First-principles data

With r²SCAN, we obtain for ScPt6Cu in P4/mmm a bulk modulus K of 229 GPa.

With RPA@PBEsol, we obtain for Co3SiGe2 in P-3m1 (remark: doubtful: it includes the strain energy of another functional's geometry) a formation enthalpy of -0.03 eV atom⁻¹.